First-principles data

r2SCAN meta-GGA gives Co2PdPt4Cu in No. 99 a resistivity times mean free path along worst axis of 16.7 ×10⁻¹⁶ Ω m² and a spin polarisation of current of 32 %.
r2SCAN meta-GGA gives MgRhZn6 in No. 191 a resistivity times mean free path along worst axis of 13.3 ×10⁻¹⁶ Ω m².
r2SCAN meta-GGA gives Ni5Sn7 in I4mm a resistivity times mean free path along worst axis of 22.1 ×10⁻¹⁶ Ω m².
r2SCAN meta-GGA predicts that ZrPd14Ag in P4/mmm has a resistivity times mean free path along worst axis of 12.9 ×10⁻¹⁶ Ω m².
r2SCAN meta-GGA gives YCoGa in Pnma a resistivity times mean free path along worst axis of 37.0 ×10⁻¹⁶ Ω m².
r2SCAN meta-GGA gives Sc6InGa5 in No. 71 a resistivity times mean free path along worst axis of 23.9 ×10⁻¹⁶ Ω m².
r2SCAN meta-GGA predicts that NiPd2AuAl4 in R-3m has a resistivity times mean free path along worst axis of 10.2 ×10⁻¹⁶ Ω m².
r2SCAN meta-GGA predicts that Ba2CuGa7 in No. 115 has a resistivity times mean free path along worst axis of 40.0 ×10⁻¹⁶ Ω m².